Mg3Cu8Ge [R3m] / r²SCAN / imaginary dielectric function ε_2 (interband only) at 3 eV 9.2 / imaginary dielectric function ε_2 (interband only) at 5 eV 5.2
Cu3 In3 Sr1 [Pmmn] / r²SCAN / imaginary dielectric function ε_2 (interband only) at 0.5 eV 105 / imaginary dielectric function ε_2 (interband only) at 0.75 eV 71 / imaginary dielectric function ε_2 (interband only) at 1 eV 53 / imaginary dielectric function ε_2 (interband only) at 1.25 eV 38 / imaginary dielectric function ε_2 (interband only) at 1.5 eV 25 / imaginary dielectric function ε_2 (interband only) at 2 eV 12